First-principles data

We ran r²SCAN on the neutral Ni vacancy in Pt2Pd2Ni [I4/mmm] (μ_Ni at the Ni-rich limit) and found that its unrelaxed formation energy is 1.48 eV and its change of net moment is -1.2 μB.
When the neutral Sb vacancy in ordered Ga0.25Al0.75Sb [P-43m] (μ_Sb at the Sb-rich limit) is calculated with r2SCAN+rVV10, the unrelaxed formation energy is 4.23 eV and the change of net moment is 0.9 μB.
When the neutral Ni vacancy in Ni2Zr4N [Fd-3m] (μ_Ni at the Ni-rich limit) is calculated with r²SCAN, the unrelaxed formation energy is 2.25 eV.